First-principles data

formula, symmetry, experimental value, functional, cohesive energy per atom with spin-orbit coupling (SOC) [eV/atom]
IrPS, "Pca2_1, No. 29", -, r2SCAN, 5.11
HfCl4, P2/c, cohesive energy = 4.33 eV per atom (heats of formation), r2SCAN+rVV10, 4.46
K3TaO4, "Fmm2, No. 42", -, r2SCAN, 5.10
I-copper tungsten sulfide, -, -, r2SCAN+rVV10, 4.58
La2HfO5, Pnma, -, r2SCAN, 7.26
Na3WN3, "Cc, No. 9", -, r2SCAN, 4.20